| crystal | space group | system | theory | variation of the total magnetic moment [Bohr magnetons] |
|---|---|---|---|---|
| SrV4O9 | P4/n | neutral Sr vacancy, Sr-rich | r2SCAN+U | 2 |
| Ba4Ti11O26 | P1 | neutral Ba vacancy, site 1a at 0.49 0.99 1.0, Ba-rich | DFT (r2SCAN) | 0.0 |